Simulation summary

According to PET-OMat-S (machine-learned potential), LiNiSSe in P3m1 has a volume of the unit cell of 62.50 Å³ and a number of atoms in the cell of 4.

According to r²SCAN, CaAgSF in #129 has a conventional cell volume (8 atoms) of 136.9 Å³ and a volume per atom of 17.11 Å³.

According to r²SCAN, La2Mg6Sn3 in #189 has a unit cell volume (11 atoms) of 291.3 Å³.

At the r²SCAN level, Al16SiSb15 in #217 shows a conventional cell volume (64 atoms) of 1857 Å³.

According to PBEsol, Sc3AlC in #65 has a unit cell volume of 357.1 Å³ and a number of formula units Z of 4.

According to r²SCAN, gamma-TiCu has a volume of the conventional unit cell of 56.60 Å³ and a number of formula units Z of 2.

At the r2SCAN+rVV10 level, Eu(NH3)2(BH4)2 in #60 shows a unit cell volume (76 atoms) of 665.8 Å³ and a volume per atom of 8.760 Å³.

According to r²SCAN, SrLiIn2Sn in I4mm has a unit cell volume (Z = 2) of 266.5 Å³.